1. Ta2Rh5Ga intermetallic (Pbam, no. 55): r2SCAN occupation n_5d per Ta atom 3.7, mean energy of the filled tantalum 5d states measured from the Fermi level -3.98 eV, occupation n_4d per Rh atom 8.3, mean energy of the filled rhodium 4d states measured from the Fermi level -3.40 eV, occupation n_4s per Ga atom 1.1, mean energy of the filled gallium 4s states measured from the Fermi level -8.10 eV
2. Li2CdGeS4 (Pmn21): r2SCAN ferroelectric switching barrier (upper bound) 162 meV/atom, upper bound on the polar well depth 162 meV/atom, excess energy of the non-polar reference phase over the polar crystal 162 meV/atom
3. indium zirconium bromide In2ZrBr6 (P4/mnc, no. 128): r2SCAN+rVV10 distance between the nearest zirconium and bromine atoms 2.62 Å, distance between the nearest indium and bromine atoms 3.36 Å
4. Sc3Hf4Zr intermetallic (Pmm2, no. 25): r2SCAN average imaginary part of the interband relative permittivity (800–2500 nm) 30
5. Y6SbTe2Se3 (C2/m): r2SCAN+rVV10 distance between the nearest yttrium and selenium atoms 2.84 Å, distance between the nearest yttrium and antimony atoms 3.04 Å, distance between the nearest yttrium and tellurium atoms 3.11 Å
6. EuPdAl4Si2 (P4/mmm): r2SCAN density of states at the Fermi energy 0.24 per eV per atom
7. Ga2Po5 (I4/m, no. 87): r2SCAN+rVV10 electric field gradient V_zz at Ga -0.38 ×10²¹ V/m², asymmetry parameter of the electric field gradient at Ga 0.00, size of the Ga NMR quadrupolar coupling C_Q 1.57 MHz, highest-frequency Ga NQR line 0.786 MHz
8. URbO3Cl (P21/m, no. 11), at 300 K: r2SCAN third- to second-order force ratio F_3/F_2 in percent at classical thermal displacements 16, percentage of the inverse lifetime of heat-carrying phonons due to four-phonon collisions 22, coherence contribution to lattice thermal conductivity in percent 16